| Compound | Space group | Theory | Formation energy per atom [eV/atom] |
|---|---|---|---|
| CaV3Sb4 | Fmmm | r2SCAN | -0.42 |
| Y6ZrS8 | Fm-3m | r2SCAN | -2.25 |
| La6RuBi2 | P-62m | r2SCAN+rVV10 | -0.68 |
| K3Na2SnP3 | Cmce | r2SCAN+rVV10 | -0.55 |